First-principles data

formula & symmetry & method & result \\
\hline
triclinic BiAuSbF12 & No. 1 & r2SCAN+D3(BJ) & conventional cell volume (Z = 1) 217.1 Å³ \\
tetragonal V5Se4 & No. 87 & DFT-PBEsol & volume of the unit cell 275.9 Å³; number of atoms in the cell 18; volume per atom 15.33 Å³ \\
trigonal In2Mg3Cl8 & No. 164 & r2SCAN+rVV10 & unit-cell volume (Z = 2) 701.0 Å³ \\
CsTl2Br8 & C2/m & r2SCAN+rVV10 & unit-cell volume (22 atoms) 816.0 Å³; volume per atom 37.09 Å³ \\
Sb6O13 & Imm2 & DFT-r2SCAN & volume of the conventional unit cell 547.2 Å³; number of atoms in the cell 38 \\
TcAs4 & Cc & DFT-r2SCAN & cell volume (Z = 8) 776.4 Å³; volume per atom 19.41 Å³ \\
tetragonal RuNb2Ta2 & No. 139 & MACE-MPA-0 (machine-learned potential) & unit cell volume 173.0 Å³; number of formula units Z 2 \\
orthorhombic RbP3C5 & No. 38 & DFT-PBEsol & unit-cell volume (Z = 2) 342.1 Å³ \\
hexagonal PtFe3 & No. 194 & DFT-r2SCAN & cell volume (Z = 2) 105.8 Å³ \\
tetragonal Zn3P2 & - & DFT-r2SCAN & conventional cell volume (40 atoms) 730.4 Å³; volume per atom 18.26 Å³ \\
Zn2GaAl3O8 & Cm & MACE-MPA-0 (machine-learned potential) & unit cell volume 288.4 Å³; number of atoms in the cell 28; volume per atom 10.30 Å³ \\
Sr2CeMnO6 & P21/c & DFT-r2SCAN & unit cell volume 267.8 Å³; number of atoms in the cell 20 \\
orthorhombic SnSi2CGe2 & No. 44 & DFT-PBEsol & unit cell volume (12 atoms) 228.2 Å³ \\
orthorhombic Ag4Sr2Ba & No. 71 & DFT-r2SCAN & cell volume V 433.2 Å³; number of formula units Z 2; volume per atom 30.94 Å³ \\
cubic RuTeSe & No. 198 & r2SCAN+rVV10 & conventional cell volume 237.6 Å³; number of atoms in the cell 12 \\
monoclinic Zr4Pt4PbGeSn2 & No. 8 & DFT-PBEsol & cell volume V (Z = 2) 502.3 Å³; volume per atom 20.93 Å³ \\
monoclinic Ru2ZrO5 & No. 14 & DFT-r2SCAN & volume of the conventional unit cell 701.4 Å³; number of formula units Z 8 \\
ScTiAl2O6 & R3 & DFT-PBEsol & conventional cell volume (hexagonal axes) 289.5 Å³; number of formula units Z 3 \\
trigonal AcMgRbBr6 & No. 163 & r2SCAN+rVV10 & volume of the unit cell (18 atoms) 678.6 Å³; volume per atom 37.70 Å³ \\
tetragonal Zn2Be2Co & No. 139 & DFT-r2SCAN & volume of the conventional unit cell 105.6 Å³; number of atoms in the cell 10; volume per atom 10.56 Å³ \\
cubic RhPd3 & No. 221 & DFT-PBEsol & cell volume V (4 atoms) 57.05 Å³ \\
L1₁-ordered CuPt & - & DFT (LDA) & unit-cell volume (hexagonal axes, 6 atoms) 78.11 Å³ \\
orthorhombic RbYTe2O6 & No. 62 & revTPSS & unit-cell volume 743.6 Å³; number of atoms in the cell 40 \\
GeSn2N4 & Pm & DFT-PBEsol & unit cell volume 207.8 Å³; number of atoms in the cell 14; volume per atom 14.85 Å³ \\
cubic Mn4NiCo3 & No. 229 & MEAM (force field) & unit cell volume (Z = 2) 182.1 Å³; volume per atom 11.38 Å³ \\
orthorhombic Sn3Hg6In2Sr4Ge5 & No. 42 & PET-MAD-S 1.6 (machine-learned potential) & unit cell volume 2112 Å³; number of atoms in the cell 80 \\
tetragonal MnScS2 & No. 123 & DFT (LDA) & unit-cell volume 62.44 Å³; number of atoms in the cell 4; volume per atom 15.61 Å³ \\
1T-NbSe2 & - & r2SCAN+D3(BJ) & conventional cell volume 65.53 Å³; number of atoms in the cell 3 \\
V3CrMo & Cmcm & DFT-r2SCAN & volume of the conventional unit cell (20 atoms) 265.0 Å³ \\
tetragonal Cd35HgTe24Se12 & No. 115 & r2SCAN+rVV10 & unit cell volume (Z = 1) 2319 Å³; volume per atom 32.21 Å³ \\
monoclinic CrSc2Rb3S6 & No. 12 & DFT-r2SCAN & unit cell volume 562.6 Å³; number of formula units Z 2 \\
monoclinic Sn2SiGe3 & No. 8 & DFT-PBEsol & conventional cell volume 311.2 Å³; number of atoms in the cell 12 \\